Boltzmann equation in r²SCAN+U run on Na3MoO4 [Pmn21] finished: coherence fraction κ_C/κ_L at 300 K (r2SCAN+U, BTE) = 12.96 %, average phonon linewidth-to-frequency ratio at 300 K from the Boltzmann transport equation with r2SCAN+U = 3.27 %
Boltzmann equation in r²SCAN+U run on Li₂BaMnV₂O₈ [P3̄, no. 147] finished: coherence fraction κ_C/κ_L at 300 K (r2SCAN+U, BTE) = 10.62 %, average phonon linewidth-to-frequency ratio at 300 K from the Boltzmann transport equation with r2SCAN+U = 2.27 %